Calculated properties

orthorhombic Sc2RuIrGa4 (space group Amm2, no. 38) was studied in r2SCAN, where its Vzz at the Ru nucleus equals 2.74 ×10²¹ V/m², its abs(CQ) for Ru equals 30.5 MHz and its highest ν_NQR(Ru) equals 8.87 MHz.
Within r²SCAN+U, orthorhombic Y2CrRuO7 (space group Imma, no. 74) is found to have a Vzz at the Cr nucleus of -2.72 ×10²¹ V/m², a Cr-site field-gradient asymmetry parameter of 0.27, an abs(CQ) for Cr of 9.88 MHz, a highest ν_NQR(Cr) of 5.00 MHz, a Vzz at the Ru nucleus of 8.03 ×10²¹ V/m² and a Ru-site field-gradient asymmetry parameter of 0.24.
Within r2SCAN, IrTlPbH6 (space group P3m1) is found to have a Vzz at the Tl nucleus of 3.60 ×10²¹ V/m², a Tl-site field-gradient asymmetry parameter of 0.00 and a Pb-site field-gradient asymmetry parameter of 0.00.
Within r2SCAN, rhombohedral V3Fe2Ga2 (space group R-3m, no. 166) is found to have a Vzz at the Fe nucleus of 2.28 ×10²¹ V/m², a Fe-site field-gradient asymmetry parameter of 0.00, a Vzz at the Ga nucleus of 4.63 ×10²¹ V/m², a Ga-site field-gradient asymmetry parameter of 0.00, an abs(CQ) for Ga of 19.1 MHz and a highest ν_NQR(Ga) of 9.57 MHz.
Within r2SCAN, tetragonal Ag2CuGeS4 (space group I-4, no. 82) is found to have a Vzz at the Cu nucleus of -0.73 ×10²¹ V/m², a Cu-site field-gradient asymmetry parameter of 0.00, an abs(CQ) for Cu of 3.89 MHz, a highest ν_NQR(Cu) of 1.94 MHz, a Vzz at the Ge nucleus of -0.19 ×10²¹ V/m² and a Ge-site field-gradient asymmetry parameter of 0.00.
Within r²SCAN+rVV10, monoclinic PdGeO4 (space group C2/m, no. 12) is found to have a Vzz at the Ge nucleus of 6.41 ×10²¹ V/m², a Ge-site field-gradient asymmetry parameter of 0.20, an abs(CQ) for Ge of 30.4 MHz and a highest ν_NQR(Ge) of 5.04 MHz.
SrCaAg10 (space group Pmmm) was studied in r2SCAN, where its Vzz at the Sr nucleus equals 4.45 ×10²¹ V/m², its Sr-site field-gradient asymmetry parameter equals 0.02, its abs(CQ) for Sr equals 32.8 MHz, its highest ν_NQR(Sr) equals 5.46 MHz, its Vzz at the Ca nucleus equals 2.29 ×10²¹ V/m² and its Ca-site field-gradient asymmetry parameter equals 0.01.
Within r²SCAN+U, Fe5V(PO4)6 (space group P1) is found to have a Vzz at the V nucleus of -10.1 ×10²¹ V/m², a V-site field-gradient asymmetry parameter of 0.02, an abs(CQ) for V of 12.7 MHz and a highest ν_NQR(V) of 2.72 MHz.
Within r2SCAN, tetragonal NiRuRhPt (space group I-4m2, no. 119) is found to have a Vzz at the Rh nucleus of 1.65 ×10²¹ V/m² and a Rh-site field-gradient asymmetry parameter of 0.05.
Within r2SCAN, monoclinic La2Ni2InAl (space group Cm, no. 8) is found to have a Vzz at the In nucleus of -7.88 ×10²¹ V/m², an In-site field-gradient asymmetry parameter of 0.58, an abs(CQ) for In of 147 MHz, a highest ν_NQR(In) of 23.8 MHz, a Vzz at the Al nucleus of 2.53 ×10²¹ V/m² and an Al-site field-gradient asymmetry parameter of 0.74.
Within r2SCAN, L12 ZrIr3 (space group Pm-3m) is found to have a Vzz at the Zr nucleus of 0.00 ×10²¹ V/m².
Within r2SCAN, orthorhombic Ti2Pd8P (space group Immm, no. 71) is found to have a Vzz at the Ti nucleus of -2.78 ×10²¹ V/m², a Ti-site field-gradient asymmetry parameter of 0.46, an abs(CQ) for Ti of 16.6 MHz, a highest ν_NQR(Ti) of 3.48 MHz, a Vzz at the P nucleus of 4.91 ×10²¹ V/m² and a P-site field-gradient asymmetry parameter of 0.61.